Zn₄Be₄S₇Se (space group No. 156); DFT (LDA); cell volume V 265.6 Å³; number of atoms in the cell 16; volume per atom 16.60 Å³
NiPt₂Mo₃Si₃ (space group No. 156); DFT-PBEsol; volume of the unit cell 144.0 Å³; number of atoms in the cell 9
TaHfBa₂O₆ (space group No. 123); BEEF-vdW; volume of the unit cell (10 atoms) 144.8 Å³
BaIn2 (space group P63/mmc); HSEsol+SOC; cell volume V 188.6 Å³; number of formula units Z 2
Al4PSb2As (space group Pmm2); DFT-r2SCAN; cell volume V (8 atoms) 202.9 Å³
Nb₂CN (space group No. 74); DFT-r2SCAN; volume of the conventional unit cell (32 atoms) 353.4 Å³; volume per atom 11.04 Å³
UB₂C (space group No. 51); DFT-r2SCAN; unit cell volume 85.67 Å³; number of atoms in the cell 8
SnSi₄C₅ (space group No. 8); MACE-MPA-0+D3(BJ) (machine-learned potential); unit-cell volume 227.2 Å³; number of formula units Z 2; volume per atom 11.36 Å³
Ga₂Pt₄Ca₃ (space group No. 12); SevenNet-l3i5 (machine-learned potential); volume of the conventional unit cell 385.3 Å³; number of formula units Z 2
SnPtSc (space group No. 216); DFT-PBEsol; volume of the conventional unit cell 254.7 Å³; number of formula units Z 4
MnNaO₂ (space group No. 2); DFT-PBEsol; volume of the conventional unit cell 42.93 Å³; number of atoms in the cell 4; volume per atom 10.73 Å³
HfZr2Ru3Ge2Si (space group Amm2); HISS; cell volume V (Z = 2) 284.8 Å³
ZrTaC₂ (space group No. 166); DFT-PBE; cell volume (hexagonal axes, 12 atoms) 144.3 Å³; volume per atom 12.03 Å³
AuSr₂O₄ (space group No. 139); PBEsol+D3(BJ); volume of the conventional unit cell 200.3 Å³; number of atoms in the cell 14
BeRuSi (space group No. 63); DFT-r2SCAN; volume of the unit cell (12 atoms) 134.4 Å³; volume per atom 11.20 Å³
Ba4Ag3Au (space group Pmm2); DFT-r2SCAN; cell volume V 285.0 Å³; number of formula units Z 1